## Al7 B1 N8 (No. 156)
DFT-r2SCAN results
remark: without LO-TO splitting
highest zone-center phonon frequency: 827 cm-1

## In1 Pt4 Sm1 (No. 216)
DFT-r2SCAN results
bulk modulus: 174 GPa

## Al8 Au4 Si1 Sr1(103) surface (No. 99), terminated by a half-occupied layer of Al, with Al, Al and Si beneath
DFT-r2SCAN results
work function: 4.19 eV

## Mg3Cd3S4Te2 (Cm), neutral S vacancy (site 3 of 4), 36-atom cell, from the pure elements
DFT-r2SCAN results
formation energy: 3.17 eV

## Br8 Cs1 Fe2 Pb1 (No. 8)
DFT-HSE06 results
sizes of the largest moments within atomic spheres (Fe): 3.92 μB
sizes of the largest moments within atomic spheres (Br): 0.14 μB

## Hf1 Ni2 Ta3 (No. 42)
DFT-r2SCAN results
unscreened plasma energy of free electrons: 3.60 eV
least unscreened plasma energy over polarisations: 3.30 eV
lowest plasmon: 19.74 eV
plasmonic quality −ε1/ε2 at 633 nm: 0.20
sunlight absorbed by an opaque piece: 37 %
daylight through a 10 nm film: 20 %

## C6H8N2O2 (No. 14)
rVV10 results
lowest optical phonon at the zone centre (negative if imaginary): 47.27 cm⁻¹

## Hf2 Mn1 Se6 Tl2 (No. 12)
r2SCAN+rVV10 results
remark: without LO-TO splitting
highest zone-center phonon frequency: 205 cm-1

## Cd(H2PO4)2·2H2O (No. 14)
r2SCAN+rVV10 and r2SCAN results
electron Frohlich coupling: 2.77
electron polaron binding: 186 meV
electron polaron mass: 0.92 m_e
mean longitudinal polar phonon: 65 meV

## AlCr3VTe8 (R3m)
r2SCAN+rVV10 results
states at Fermi level with spin-orbit coupling: 0.23 per eV per atom

## TiN on CdSe(000-1)
DFT-r2SCAN results
interface energy: 1.40 J/m²

## CsHO (Cmc21)
DFT-r2SCAN results
static dielectric constant: 11.7

## Co1 F12 Sb2 (No. 2), freestanding sheet, layer count 2
r2SCAN+rVV10 results
cleavage energy: 0.30 J/m2

## Au1 Ga2 Ti2 (No. 127)
DFT-r2SCAN results
reflectance (450 nm): 49 %
reflectance (550 nm): 51 %
reflectance (633 nm): 50 %
reflectance (650 nm): 50 %

## Al2 I8 Mn1 (No. 12)
r2SCAN+U+rVV10 results
mean Bader basin volume (Mn): 13.8 Å³
mean Bader basin volume (Al): 6.8 Å³
mean Bader basin volume (I): 50.2 Å³

## Ti4GaSiC2 (P-6m2), neutral Si-on-C antisite, 32-atom cell, from the pure elements
DFT-PBEsol results
formation energy: 3.85 eV

## ordered Mg0.2Zn0.4Cd0.4Te (No. 1)
DFT-PBEsol results
calculated band gap: 1.18 eV

## GdAu3O6 (P-3m1)
DFT-r2SCAN results
density: 9.72 g/cm³
energy above competing phases: 9 meV/atom
cohesive energy: 4.24 eV/atom

## Al1 Ga1 Si2 Sr3 (No. 44)
DFT-r2SCAN results
absorption of a small sphere in water (400 to 700 nm): 12 μm²/μm³
absorption of a small sphere in water (700 to 1350 nm): 4.3 μm²/μm³

## Ge1 O4 Tc1(301) surface (No. 109)
DFT-r2SCAN results
remark: may be polar
surface energy: 1.35 J/m2

## Hg1 O5 Ru1 Sr1 (No. 176)
DFT-HSE06 results
calculated band gap: 2.43 eV

## C7H5NO3S (No. 14)
r2SCAN+rVV10 results
volume: 10.6 Å³/atom

## C6H14Mn2N2O10P2 (No. 14)
r2SCAN+rVV10 results
nearest neighbours (N–H): 1.04 Å
nearest neighbours (H–C): 1.09 Å
nearest neighbours (C–O): 1.25 Å
nearest neighbours (H–P): 1.41 Å
nearest neighbours (P–O): 1.51 Å
nearest neighbours (Mn–O): 2.07 Å

## Ba1 O8 S2 V1 (No. 148)
r2SCAN+U results
isochoric specific heat at 298 K: 0.518 J/(g K)